Simulation summary

- Cr4O11 in No. 1: DFT (r2SCAN) net magnetic moment 0.00 μB per formula unit
- MnReBr2Cl4 in C2: r²SCAN+U magnetic moment 0.00 μB/formula unit
- AgAuReCl6 in No. 146: DFT (LDA) (remark: another spin order may be lower) total magnetic moment 3.00 μB/formula unit
- MnGaGe in No. 129: r²SCAN+SOC (remark: other calculations of this phase find no net moment) net moment 3.10 μB/formula unit
- PbFeO3 in No. 221: DFT-PBEsol total magnetic moment per formula unit 3.46 μB
- TiMn2Se6 in P-3m1: hybrid DFT (HSE06) magnetic moment 6.00 μB/formula unit
- NbFeNiIn in No. 44: MS-B86bl (remark: another spin order may be lower) net moment 1.96 μB per formula unit
- D022 tantalum trialuminide: DFT (r2SCAN) magnetic moment per formula unit 0.00 μB
- LaMnSiF in P4/mmm: DFT (r2SCAN) magnetic moment 0.00 μB/formula unit
- CaNi3(P2O7)2 in No. 14: r²SCAN+U magnetic moment per formula unit 0.00 μB
- IrCo2 in No. 227: DFT-PBEsol (remark: another spin order may be lower) net magnetic moment 4.45 μB/formula unit
- barium metaborate in No. 61: DFT (r2SCAN) total spin moment 0.00 μB per formula unit